Calculated properties

Crystal  Symmetry  Method  Remark  Result
CaCu2F8  I422  r2SCAN with spin–orbit coupling  The undoped crystal's own electrons and holes change the coefficient by 10 μV/K or more up to 10¹⁸ per cm³ at 900 K, and the second set's often at heavier doping and lower temperature too. Those values hang on the gap, and on giving electrons and holes the same relaxation time. r2SCAN usually makes a gap too narrow. HSE06 gives these bands a gap of 3.84 eV; The holes are so heavy that they may hop rather than move in bands, which the calculation assumes  intrinsic Seebeck coefficient along the a axis at 900 K 47 μV/K; Seebeck coefficient along c at zero doping and T = 900 K -979 μV/K
skippenite (Bi2TeSe2)  R-3m  r2SCAN with spin–orbit coupling  The undoped crystal's own electrons and holes change the coefficient by 10 μV/K or more up to 10¹⁹ per cm³ at 300 K, up to 10²⁰ at 600 K and up to 10²⁰ at 900 K, and the second set's often at heavier doping and lower temperature too. Those values, of which some even have their sign reversed, hang on the gap, and on giving electrons and holes the same relaxation time. r2SCAN usually makes a gap too narrow. HSE06 gives these bands a gap of 0.19 eV  S (undoped, 300 K) -106 μV/K; S (undoped, 600 K) -55 μV/K
NaCl-type TbBi  -  r2SCAN with spin–orbit coupling  The undoped crystal's own electrons and holes change the coefficient by 10 μV/K or more up to 10²¹ per cm³ at 300 K, up to 10²¹ at 600 K and up to 10²¹ at 900 K, and the second set's often at heavier doping and lower temperature too. Those values, of which some even have their sign reversed, hang on the overlap, and on giving electrons and holes the same relaxation time. r2SCAN can close a real gap. In the DFT code and without spin-orbit coupling, HSE06 gives these bands no gap  S (undoped, 300 K) -7 μV/K; S (undoped, 600 K) -13 μV/K; S (undoped, 900 K) -18 μV/K
Bi3AsS6  P2_1/m  HSE06 with spin–orbit coupling  -  thermoelectric power of the undoped crystal along its lowest-resistivity direction at 600 K -639 μV/K; thermoelectric power of the undoped crystal along its lowest-resistivity direction at 900 K -431 μV/K; thermoelectric power of the undoped crystal along its second-best conducting axis at 600 K -338 μV/K; thermoelectric power of the undoped crystal along its second-best conducting axis at 900 K -220 μV/K
WSeS  P-3m1  r2SCAN with spin–orbit coupling  The undoped crystal's own electrons and holes change the coefficient by 10 μV/K or more up to 10¹⁸ per cm³ at 600 K and up to 10¹⁹ at 900 K, and the second set's often at heavier doping and lower temperature too. Those values hang on the gap, and on giving electrons and holes the same relaxation time. r2SCAN usually makes a gap too narrow. HSE06 gives these bands a gap of 0.96 eV  S (undoped, 600 K) -168 μV/K; S (undoped, 900 K) -132 μV/K
ZnAlSbTe  R3m  r2SCAN with spin–orbit coupling  -  S (undoped, 900 K) -291 μV/K
YMgTl  P-62m  HSE06 with spin–orbit coupling  -  S (undoped, 300 K) -26 μV/K; S (undoped, 600 K) -35 μV/K; S (undoped, 900 K) -31 μV/K
Sn6SiO8  F-43m  r2SCAN with spin–orbit coupling  -  S (undoped, 900 K) -568 μV/K
WMo2S6  P3m1  r2SCAN with spin–orbit coupling  The undoped crystal's own electrons and holes change the coefficient by 10 μV/K or more up to 10¹⁸ per cm³ at 900 K, and the second set's often at heavier doping and lower temperature too. Those values hang on the gap, and on giving electrons and holes the same relaxation time. r2SCAN usually makes a gap too narrow. HSE06 gives these bands a gap of 1.45 eV  intrinsic Seebeck coefficient along the a axis at 600 K -200 μV/K; intrinsic Seebeck coefficient along the a axis at 900 K -99 μV/K
AuSbO3  C2/m  r2SCAN with spin–orbit coupling  The undoped crystal's own electrons and holes change the coefficient by 10 μV/K or more up to 10²⁰ per cm³ at 300 K, up to 10²⁰ at 600 K and up to 10²¹ at 900 K, and the second set's often at heavier doping and lower temperature too. Those values, of which some even have their sign reversed, hang on the overlap, and on giving electrons and holes the same relaxation time. r2SCAN can close a real gap. HSE06 gives these bands a gap of 0.44 eV  thermoelectric power of the undoped crystal along its lowest-resistivity direction at 300 K -8 μV/K; thermoelectric power of the undoped crystal along its lowest-resistivity direction at 600 K -22 μV/K; thermoelectric power of the undoped crystal along its lowest-resistivity direction at 900 K -30 μV/K; thermoelectric power of the undoped crystal along its second-best conducting axis at 300 K -6 μV/K; thermoelectric power of the undoped crystal along its second-best conducting axis at 600 K -26 μV/K; thermoelectric power of the undoped crystal along its second-best conducting axis at 900 K -36 μV/K
Te2Se  R3m  HSE06 with spin–orbit coupling  -  intrinsic Seebeck coefficient along the a axis at 300 K -202 μV/K; intrinsic Seebeck coefficient along the a axis at 600 K -92 μV/K; intrinsic Seebeck coefficient along the a axis at 900 K -73 μV/K; Seebeck coefficient along c at zero doping and T = 300 K 72 μV/K; Seebeck coefficient along c at zero doping and T = 600 K 138 μV/K; Seebeck coefficient along c at zero doping and T = 900 K 125 μV/K
Ba3P4  Fdd2  r2SCAN with spin–orbit coupling  The undoped crystal's own electrons and holes change the coefficient by 10 μV/K or more up to 10¹⁸ per cm³ at 600 K and up to 10¹⁹ at 900 K, and the second set's often at heavier doping and lower temperature too. Those values, of which some even have their sign reversed, hang on the gap, and on giving electrons and holes the same relaxation time. r2SCAN usually makes a gap too narrow. HSE06 gives these bands a gap of 1.09 eV  Seebeck coefficient along c at zero doping and T = 600 K -128 μV/K; Seebeck coefficient along c at zero doping and T = 900 K -235 μV/K
AgHgAsS3  Cc  r2SCAN with spin–orbit coupling  -  S (undoped, 900 K) -574 μV/K
Hg3SeS2  Cc  r2SCAN with spin–orbit coupling  The undoped crystal's own electrons and holes change the coefficient by 10 μV/K or more up to 10¹⁹ per cm³ at 300 K, up to 10²⁰ at 600 K and up to 10²⁰ at 900 K, and the second set's often at heavier doping and lower temperature too. Those values, of which some even have their sign reversed, hang on the overlap, and on giving electrons and holes the same relaxation time. r2SCAN can close a real gap  thermoelectric power of the undoped crystal along its lowest-resistivity direction at 300 K -38 μV/K; thermoelectric power of the undoped crystal along its lowest-resistivity direction at 600 K -34 μV/K; thermoelectric power of the undoped crystal along its lowest-resistivity direction at 900 K -29 μV/K; thermoelectric power of the undoped crystal along its second-best conducting axis at 300 K -47 μV/K; thermoelectric power of the undoped crystal along its second-best conducting axis at 600 K -38 μV/K; thermoelectric power of the undoped crystal along its second-best conducting axis at 900 K -32 μV/K
CsGeTaS5  P-1  r2SCAN with spin–orbit coupling  The undoped crystal's own electrons and holes change the coefficient by 10 μV/K or more up to 10¹⁸ per cm³ at 900 K, and the second set's often at heavier doping and lower temperature too. Those values hang on the gap, and on giving electrons and holes the same relaxation time. r2SCAN usually makes a gap too narrow. HSE06 gives these bands a gap of 1.70 eV  thermoelectric power of the undoped crystal along its lowest-resistivity direction at 600 K -1010 μV/K; thermoelectric power of the undoped crystal along its lowest-resistivity direction at 900 K -704 μV/K; thermoelectric power of the undoped crystal along its second-best conducting axis at 600 K -5 μV/K; thermoelectric power of the undoped crystal along its second-best conducting axis at 900 K -35 μV/K; thermoelectric power of the undoped crystal along its least conducting principal axis at 600 K 808 μV/K; thermoelectric power of the undoped crystal along its least conducting principal axis at 900 K 689 μV/K
YSbSe3  P2_1/m  HSE06 with spin–orbit coupling  -  S (undoped, 600 K) -178 μV/K; S (undoped, 900 K) -161 μV/K